Simulation summary

Calculations on magnesium orthosilicate (P$\bar{3}$m1) (-0.8% biaxial strain in the (0001) plane) with PBEsol+D3(BJ) yield a computed smallest direct gap of 4.864 eV. In experiments on unstrained Mg2SiO4 (forsterite, olivine, Pnma), the band gap is 8.8 eV (approximate).